First-principles data

| compound | symmetry | theory | HSE06 conduction-band complexity factor | smallest principal electron effective mass (HSE06) [m_e] | maximum eigenvalue of the electron effective mass tensor at the HSE06 level [m_e] | smallest HSE06-calculated vertical energy difference between the electron band and the next band near the CB edge [eV] | assured electron Fermi-surface complexity factor N_v*K* at the HSE06 level | assured DOS mass m_d* for electrons from HSE06 [m_e] |
|---|---|---|---|---|---|---|---|---|
| SnGa₄Sb₂Te | I4̄2m | HSE | 0.9 | 0.04 | 0.04 | 0.12 | 0.9 | 0.04 |
| InCd₂AgS₄ | Cm | HSE | 0.9 | 0.17 | 0.19 | 1.31 | 0.9 | 0.17 |